DFT results

Compound; Space group; Functional; Remark; Result
MgAgS2O6; C2/m; DFT-r2SCAN; -; "unit-cell volume 266.1 Å³; number of formula units Z 2; volume per atom 13.30 Å³"
CoCuAl₂; Cmmm; EAM (force field); -; "cell volume V (Z = 6) 395.0 Å³; volume per atom 16.46 Å³"
ScAsO₄; Cmmm; DFT-PBEsol; -; "volume of the conventional unit cell (12 atoms) 126.7 Å³; volume per atom 10.56 Å³"
MnS; P6₃/mmc; DFT-PBEsol; not the ground state; "volume of the conventional unit cell 49.57 Å³; number of formula units Z 2"
Ba₂CaTi₃O₉; P-3m1; DFT-PBEsol; -; cell volume V (Z = 1) 182.0 Å³
double perovskite Cs₂CuBiCl₆; Fm-3m; SevenNet-l3i5 (machine-learned potential); -; unit cell volume (40 atoms) 1196 Å³
NbMoO₅; Amm2; PET-OMat-S (machine-learned potential); -; "conventional cell volume (Z = 2) 197.3 Å³; volume per atom 14.09 Å³"
TaNi2Al; Fm-3m; DFT-r2SCAN; -; "unit cell volume (Z = 4) 209.1 Å³; volume per atom 13.07 Å³"
LaSbO₄; P2₁/c; r2SCAN+rVV10; -; "volume of the conventional unit cell 348.5 Å³; number of formula units Z 4"
B₃SeS₄; P2₁/m; HSE06+D3; -; unit-cell volume (32 atoms) 675.8 Å³
Ti₂RuAl₃; P6₃/mmc; MACE-MPA-0 (machine-learned potential); -; "cell volume V 187.6 Å³; number of formula units Z 2"
PrU₂O₆; P-3m1; DFT-r2SCAN; -; "volume of the unit cell 123.6 Å³; number of atoms in the cell 9; volume per atom 13.73 Å³"
Ga₄NP₂As; R3m; PET-MAD-S 1.6 (machine-learned potential); -; unit-cell volume (hexagonal axes, Z = 3) 444.3 Å³
CaMg₂PBi; P3m1; DFT (LDA); -; "conventional cell volume 122.2 Å³; number of atoms in the cell 5"
TlCuZrN₂; P-4m2; BLYP; -; "cell volume 98.51 Å³; number of formula units Z 1"
Pt₃SSe₅; R3; rVV10; -; "cell volume V (hexagonal axes) 577.3 Å³; number of formula units Z 3"
Ba₂CaMoO₆; C2/m; DFT-PBEsol; -; "unit cell volume 289.2 Å³; number of formula units Z 2"
Lu₂Si₂O₇; Fd-3m; DFT-r2SCAN; -; "volume of the unit cell (Z = 8) 865.0 Å³; volume per atom 9.830 Å³"
Ba6B41O13; C2; DFT-r2SCAN; -; "cell volume V 2393 Å³; number of formula units Z 4"
Ni₂GaSb; Pmn2₁; DFT-PBEsol; -; "volume of the unit cell 118.1 Å³; number of formula units Z 2"
Rh₂Ir; P-3m1; DFT-r2SCAN; -; "unit cell volume 41.64 Å³; number of atoms in the cell 3"
Nb6GaSn; Pm-3; DFT-PBE; -; conventional cell volume (Z = 1) 145.1 Å³
27R-SiC; -; GFN1-xTB (tight binding); -; "unit-cell volume (hexagonal axes) 609.8 Å³; number of formula units Z 27; volume per atom 11.29 Å³"
YSc4GaN6; Pmmm; DFT-r2SCAN; -; "unit cell volume 140.0 Å³; number of formula units Z 1; volume per atom 11.66 Å³"
NbVSe₅; P2₁/m; r2SCAN+rVV10; -; "volume of the conventional unit cell 304.2 Å³; number of formula units Z 2"
Cd₄Mg₂S₅Te; P3m1; DFT-PBE; -; "conventional cell volume 320.2 Å³; number of formula units Z 1; volume per atom 26.68 Å³"
Al₂Si₂O₇; P2₁/c; DFT-r2SCAN; -; "unit cell volume 228.8 Å³; number of formula units Z 2"
SnWS₃Se; P3m1; DFT (LDA); -; "conventional cell volume (6 atoms) 119.4 Å³; volume per atom 19.89 Å³"
As2Se3; Ia-3; r2SCAN+rVV10; -; "unit cell volume 1088 Å³; number of atoms in the cell 40; volume per atom 27.21 Å³"
CsNa₂LaI₆; R3; PET-OMAD-S (machine-learned potential); -; "cell volume V (hexagonal axes) 1308 Å³; number of formula units Z 3"
Y₂CoGe; Amm2; PET-OMat-S (machine-learned potential); -; conventional cell volume (8 atoms) 172.0 Å³
θ-TaN; P-6m2; DFT-PBEsol; -; "volume of the unit cell 21.25 Å³; number of formula units Z 1"